Simulation summary

Zr3TaCo8 [#160] was studied in r2SCAN, where its total magnetic moment per atom equals 0.8 μB per atom.

RaPd2P4 [I4/mmm] was studied in r2SCAN, where its average volume per atom equals 20 Å^3/atom.

Within r2SCAN, Pt2HfAl [#194] is found to have a g(E_F) of 0.42 per eV per atom.

Within HSE06 + spin-orbit coupling, Ag2HgGeTe2Se2 [C2] is found to have an intrinsic conductivity per unit relaxation time (σ/τ) along the best-conducting principal axis at T = 300 K of 0.00014 ×10¹⁸ per Ω m s, an intrinsic conductivity per unit relaxation time (σ/τ) along the best-conducting principal axis at T = 600 K of 0.032 ×10¹⁸ per Ω m s, an intrinsic conductivity per unit relaxation time (σ/τ) along the best-conducting principal axis at T = 900 K of 0.26 ×10¹⁸ per Ω m s, a second-largest eigenvalue of the σ/τ tensor at zero doping and 300 K of 0.00011 ×10¹⁸ per Ω m s, a second-largest eigenvalue of the σ/τ tensor at zero doping and 600 K of 0.029 ×10¹⁸ per Ω m s and a second-largest eigenvalue of the σ/τ tensor at zero doping and 900 K of 0.25 ×10¹⁸ per Ω m s.

A (331) slab of Mg8Rh5 [#227] was studied in r2SCAN, where its surface energy equals 1.3 J/m2.

Within r2SCAN+U, CaLaMnMoO6 [#7] is found to have a one-dimensional rms displacement of Ca atoms at 0 K of 0.051 Å, a one-dimensional rms displacement of La atoms at 0 K of 0.035 Å, a one-dimensional rms displacement of Mn atoms at 0 K of 0.042 Å, a one-dimensional rms displacement of Mo atoms at 0 K of 0.032 Å and a one-dimensional rms displacement of O atoms at 0 K of 0.060 Å.

lutetium orthotantalate [#88] was studied in HSE06, where its calculated bandgap equals 6.0 eV.

Y8Si3Te4S [#166] was studied in r2SCAN+rVV10, where its Re ε_r at 633 nm wavelength equals 5.5 and its imaginary part of the dielectric function at 633 nm equals 10.

The Sm_Ba defect in barium hydroxide iodide [#62] was studied in HSE06 (remark: 4f levels left out), where its trap level E_t − E_v (-/+) equals 4.23 eV and its trap depth E_c − E_t (-/+) equals 1.04 eV.

Cd3AsIBr2 [#6] was studied in r2SCAN+rVV10, where its enthalpy of formation equals -0.6 eV per atom.

Within r2SCAN, Mg3Cu8In [R3m] is found to have a resistivity–mean free path product along the worst axis of 11.3 ×10⁻¹⁶ Ω m².

Within r2SCAN, MgMn3Ni3Rh [#166] is found to have a bulk elastic modulus of 153 GPa.

Electron transport in BaLaAuSe2S [#63] was studied in HSE06 + spin-orbit coupling, where its Seebeck coefficient at 900 K and a carrier concentration of 1e+18 cm⁻³ equals -627 uV/K, its Seebeck coefficient at 900 K and a carrier concentration of 1e+19 cm⁻³ equals -430 uV/K, its Seebeck coefficient at 900 K and a carrier concentration of 1e+20 cm⁻³ equals -240 uV/K and its Seebeck coefficient at 900 K and a carrier concentration of 1e+21 cm⁻³ equals -89 uV/K.

Within optPBE-vdW, Ca2PtPd3Al4 [P-4m2] is found to have an electronic DOS in a window of about ±0.4 eV centered on the Fermi energy of 0.495 states/eV per atom.

Within r2SCAN, Zr2Rh6C [#225] is found to have a reflectance trough wavelength of 550 nm and a reflectivity at the dip of 49 %.

The Ni_V defect in calcium metavanadate [#12] (in the growth that favours it most) was studied in r2SCAN with HSE06 band edges, where its formation energy E_f of the defect with charge +2 for a Fermi level at the top of the valence band equals 1.49 eV, its formation energy E_f of the defect with charge +1 for a Fermi level at the top of the valence band equals 2.21 eV, its formation energy E_f of the defect with charge 0 for a Fermi level at the top of the valence band equals 3.77 eV, its formation energy E_f of the defect with charge -1 for a Fermi level at the top of the valence band equals 6.59 eV and its formation energy E_f of the defect with charge -2 for a Fermi level at the top of the valence band equals 10.24 eV.